According to DFT-r2SCAN, monoclinic Ga$_{3}$NiSc$_{3}$ (No. 12) has a DOS at the Fermi level of 0.49 per eV per atom. At the DFT-r2SCAN level, orthorhombic Ga$_{2}$Ag$_{3}$Ca (No. 65) shows a DOS at the Fermi level of 0.33 per eV per atom. At the r²SCAN+rVV10 level, monoclinic Sn$_{4}$Ag$_{3}$Se$_{8}$ (No. 12) shows a DOS at the Fermi level of 0.33 per eV per atom. At the DFT-r2SCAN level, tetragonal IrMnZr$_{2}$ (No. 123) shows a DOS at the Fermi level of 0.64 per eV per atom. According to r²SCAN+rVV10, monoclinic BiInBa$_{2}$Sb (No. 11) has a DOS at the Fermi level of 0.18 per eV per atom. At the DFT-r2SCAN level, orthorhombic AlW$_{5}$Ta$_{6}$ (No. 71) shows a DOS at the Fermi level of 0.63 per eV per atom. According to r²SCAN+rVV10, monoclinic PtTa$_{2}$Te$_{6}$ (No. 12) has a DOS at the Fermi level of 0.49 per eV per atom. According to DFT-r2SCAN, monoclinic Au$_{2}$Pd$_{6}$Sb (No. 12) has a DOS at the Fermi level of 0.54 per eV per atom. At the DFT-r2SCAN level, tetragonal Au$_{3}$Pd$_{4}$Mn (No. 139) shows a DOS at the Fermi level of 0.37 per eV per atom. According to DFT-r2SCAN, tetragonal RuMnTaTi (No. 99) has a DOS at the Fermi level of 0.21 per eV per atom. According to DFT-r2SCAN, hexagonal Al$_{2}$PtZr$_{6}$ (No. 189) has a DOS at the Fermi level of 0.97 per eV per atom. According to DFT-r2SCAN, Zr2CoNi (P21/m) has a DOS at the Fermi level of 0.86 per eV per atom. At the DFT-r2SCAN level, BaPdAuAl2 (P4/nmm) shows a DOS at the Fermi level of 0.45 per eV per atom. At the DFT-r2SCAN level, orthorhombic In$_{5}$Pt$_{2}$Sr (No. 71) shows a DOS at the Fermi level of 0.27 per eV per atom. At the DFT-r2SCAN level, rhombohedral BiSr$_{3}$O$_{6}$ (No. 148) shows a DOS at the Fermi level of 0.70 per eV per atom. According to DFT-r2SCAN, hexagonal In$_{2}$FeSc$_{6}$ (No. 189) has a DOS at the Fermi level of 0.60 per eV per atom.